First-principles data

tetragonal ZrTiSi2O8 in I-4m2 by MACE-MPA-0 (machine-learned potential) => unit-cell volume (24 atoms) 256.5 Å³
InAlB2P4 in I-42m by DFT-r2SCAN => unit cell volume (16 atoms) 268.4 Å³
PbHg4SSe4 in R3m by MACE-MPA-0 (machine-learned potential) => cell volume V (hexagonal axes, Z = 3) 748.9 Å³
tetragonal AgHf2 in I4/mmm by DFT-r2SCAN => unit cell volume (Z = 2) 122.0 Å³
SeO2 in P42/mbc by vdW-DF3-opt2 => volume of the conventional unit cell 349.9 Å³, number of atoms in the cell 24
orthorhombic RhCoMg2Si in Pmc2_1 by DFT-r2SCAN => cell volume (10 atoms) 149.6 Å³
hexagonal Fe4ZrHf in P-6m2 by DFT-PBEsol => conventional cell volume (12 atoms) 163.8 Å³
Fr2Rb3KH6 in Cm by PET-MAD-S 1.6 (machine-learned potential) => unit cell volume (24 atoms) 691.3 Å³
monoclinic Sn3Ba4O10 in C2/c by DFT-r2SCAN => unit cell volume (68 atoms) 1283 Å³
tetragonal NiLiO2 in I4_1/amd by DFT-PBEsol => unit-cell volume 128.0 Å³, number of formula units Z 4
orthorhombic YGe3 in Cmcm by DFT-r2SCAN => unit cell volume (16 atoms) 330.8 Å³
rhombohedral ZnHgAsBr in R3m by DFT (LDA) => conventional cell volume (hexagonal axes) 332.5 Å³, number of formula units Z 3, volume per atom 27.71 Å³
HoMg2S3 in P-3m1 by r²SCAN+rVV10 => unit-cell volume (Z = 1) 110.8 Å³
monoclinic Bi7O5F11 in C2 by revPBE+D3 => unit-cell volume (46 atoms) 699.2 Å³, volume per atom 15.20 Å³
pyrochlore-type Sc2Si2O7 by DFT-HSE06 => volume of the conventional unit cell 796.4 Å³, number of atoms in the cell 88
cubic Ta7Cu24PSe32 in P-43m by HSEsol => cell volume (64 atoms) 1468 Å³